Simulation summary

| crystal | space group | case | theory | remark | result |
|---|---|---|---|---|---|
| VAu3 | #221 | - | HSE06 | - | density of states within about 0.2 eV of the Fermi level 0.382 states/eV per atom; spin polarisation near the Fermi level 4.50 %; largest spin moment on one atom 2.756 μB |
| Ag4Au5Cu | P2/m | - | BEEF-vdW | - | density of states within about 0.2 eV of the Fermi level 0.254 states/eV per atom |
| Rb3CrO4 | #121 | - | PBEsol | - | density of states within about 0.2 eV of the Fermi level 0.591 states/eV per atom; spin polarisation near the Fermi level 100 %; largest spin moment on one atom 0.861 μB |
| LaYPd2 | #225 | - | WC | - | density of states within about 0.2 eV of the Fermi level 0.733 states/eV per atom; mean Fermi velocity 5.401 10⁵ m/s |
| LaAg2Al2 | #139 | pressurized to 3 GPa | PBEsol | - | density of states within about 0.2 eV of the Fermi level 0.632 states/eV per atom |
| CaNiGa6 | P4/mmm | on the lattice of CaAuGa6 | BLYP | - | density of states within about 0.2 eV of the Fermi level 0.387 states/eV per atom |
| Ni3Ga | I4/mmm | +1.5% uniaxial strain along [110], other dimensions held | HSE06 | - | density of states within about 0.2 eV of the Fermi level 0.470 states/eV per atom; mean Fermi velocity 4.588 10⁵ m/s; energy relative to the unstrained cell 2.061 meV/atom; uniaxial stress, positive in tension 3.859 GPa |
| CuAu5Sn4 | - | film with its surfaces parallel to the (110) planes, about 12 Å thick, with silicon in place of the outermost tin | PBEsol | - | density of states within about 0.2 eV of the Fermi level 0.430 states/eV per atom |
| NiHfAs2 | - | (001) film, about 13 Å thick (on the ordered crystal's own axes) | SCAN+rVV10 | - | density of states within about 0.2 eV of the Fermi level 0.521 states/eV per atom |
| Ti2TaGe | #225 | - | r2SCAN | - | density of states within about 0.2 eV of the Fermi level 0.681 states/eV per atom; mean Fermi velocity 3.667 10⁵ m/s; Drude plasma energy (mean over directions) 4.050 eV; resistivity times mean free path, ρλ (mean over directions) 11.47 10⁻¹⁶ Ω m² |
| VAu | #129 | pressurized to 16 GPa | HSE06 | - | density of states within about 0.2 eV of the Fermi level 0.410 states/eV per atom; spin polarisation near the Fermi level 24.22 %; largest spin moment on one atom 0.876 μB |
| Zn3Sb2 | R-3c | - | OFR2 | - | density of states within about 0.2 eV of the Fermi level 0.068 states/eV per atom |
| MgTi5N6 | #12 | (010) facet, 4.5 Å slab | HSE06 | doubtful | density of states within about 0.2 eV of the Fermi level 0.204 states/eV per atom |
| Ta2Nb4C3 | #156 | - | r2SCAN-L | - | density of states within about 0.2 eV of the Fermi level 0.282 states/eV per atom |
| PtGaSi | #129 | (100) facet, 10.2 Å slab | HSE06 | doubtful | density of states within about 0.2 eV of the Fermi level 0.338 states/eV per atom |
| LiB | #194 | at the lattice parameters of IrB | HSE06 | - | density of states within about 0.2 eV of the Fermi level 0.367 states/eV per atom; mean Fermi velocity 6.459 10⁵ m/s |
| MnCo5Pd2 | #139 | - | r2SCAN+rVV10 | - | density of states within about 0.2 eV of the Fermi level 0.531 states/eV per atom; spin polarisation near the Fermi level -50.16 %; largest spin moment on one atom 3.755 μB |
| AgSc4Zr | P4/mmm | - | HSE12s | - | density of states within about 0.2 eV of the Fermi level 0.960 states/eV per atom |
| Ti2W2Co2NiPt | Cmmm | +0.5% biaxial strain in the (001) plane | PBEsol | - | density of states within about 0.2 eV of the Fermi level 0.933 states/eV per atom; energy relative to the unstrained cell 0.508 meV/atom; mean in-plane stress, positive in tension 1.329 GPa |
| SrLaCu2Sb2 | #164 | - | PBEsol | - | density of states within about 0.2 eV of the Fermi level 0.371 states/eV per atom; shear modulus (Hill average) 39.54 GPa; Young's modulus (Hill average) 98.72 GPa; elastic constant C11 140.0 GPa; elastic constant C12 49.20 GPa; elastic constant C13 37.88 GPa |
| LaPtPdIn | #160 | (11-20) facet, 4.6 Å slab | PBEsol | doubtful | density of states within about 0.2 eV of the Fermi level 0.451 states/eV per atom |
| Ta3W | #71 | - | r2SCAN+rVV10+SOC | - | density of states within about 0.2 eV of the Fermi level 0.906 states/eV per atom; mean Fermi velocity 4.898 10⁵ m/s |
| TiSn2Se6 | #162 | - | rVV10 | - | density of states within about 0.2 eV of the Fermi level 0.530 states/eV per atom; shear modulus (Hill average) 14.76 GPa; Young's modulus (Hill average) 39.22 GPa; elastic constant C11 84.18 GPa; elastic constant C12 31.70 GPa; elastic constant C13 23.52 GPa |
| Co3CuAl4 | P4/mmm | (110) surface, 4.0 Å film | HSE06 | - | density of states within about 0.2 eV of the Fermi level 0.435 states/eV per atom |